DFT results

orthorhombic Sb2S3(101) on top of tetragonal Bi2OS2(001) by r²SCAN+rVV10 with HSE06 band edges → valence band step from Bi2OS2 to Sb2S3 -0.761 eV, conduction band step from Bi2OS2 to Sb2S3 0.0839 eV
orthorhombic SrBi2Ta2O9(100) on top of cubic GaP(100) by r²SCAN+rVV10 with HSE06 band edges → valence band step from GaP to SrBi2Ta2O9 -2.32 eV, conduction band step from GaP to SrBi2Ta2O9 -0.79 eV
tetragonal ZrO2(100) on top of orthorhombic BeAl2O4(101) by r²SCAN+rVV10 with HSE06 band edges → valence band step from BeAl2O4 to ZrO2 0.59 eV, conduction band step from BeAl2O4 to ZrO2 -2.13 eV
hexagonal InGaO3(10-12) on top of monoclinic Ba3As14(001) by r²SCAN+rVV10 with HSE06 band edges → valence band step from Ba3As14 to InGaO3 -2.52 eV, conduction band step from Ba3As14 to InGaO3 -0.98 eV
orthorhombic Sc2Te3(001) on top of cubic Rb2TeCl6(110) by r²SCAN+rVV10 with HSE06 band edges → valence band step from Rb2TeCl6 to Sc2Te3 3.05 eV, conduction band step from Rb2TeCl6 to Sc2Te3 0.30 eV
tetragonal AlInP2(112) [zincblende (110)] on top of rhombohedral MnTiO3(01-12) by r²SCAN+rVV10 with HSE06 band edges → valence band step from MnTiO3 to AlInP2 1.47 eV, conduction band step from MnTiO3 to AlInP2 0.300 eV
cubic SrSe(100) on top of cubic AlSb(100) by r²SCAN+rVV10 with HSE06 band edges → valence band step from AlSb to SrSe -1.79 eV, conduction band step from AlSb to SrSe -0.402 eV
tetragonal AgInS2(110) on top of tetragonal AlInP2(100) [zincblende (110)], fit 3 by HSE (remark: this method missed its lab check) → valence band step from AlInP2 to AgInS2 -0.33 eV, conduction band step from AlInP2 to AgInS2 -1.05 eV